DFT results

BClBrI in P2$_1$/m, no. 11 | PET-MAD-S 1.6+D3(BJ) (machine-learned potential) (remark: without LO-TO splitting) | ω$_{max}$(Γ) 872 cm⁻¹
PdAgSn$_6$ in P$\bar{1}$, no. 2 | DFT (PBEsol) (remark: without LO-TO splitting) | ω$_{max}$(Γ) 181 cm⁻¹
CsNbO$_3$ in R3m, no. 160, with the lattice vectors of TlNbO$_3$ | r2SCAN meta-GGA (remark: without LO-TO splitting) | ω$_{max}$(Γ) 607 cm⁻¹
Pd$_3$SeS$_5$ in R3, no. 146 | r2SCAN+D3(BJ) (remark: without LO-TO splitting) | ω$_{max}$(Γ) 317 cm⁻¹